Computed values

1. rock-salt germanium selenide (Fm$\bar{3}$m, no. 225): HSE06 with spin-orbit coupling difference between the direct and fundamental band gaps (HSE06+SOC) 0.00 eV, SOC-induced band gap narrowing (HSE06) 0.03 eV
2. tetragonal AgAu$_2$TaTe$_4$ (P$\bar{4}$2m, no. 111): HSE06 with spin-orbit coupling difference between the direct and fundamental band gaps (HSE06+SOC) 0.44 eV, SOC-induced band gap narrowing (HSE06) 0.13 eV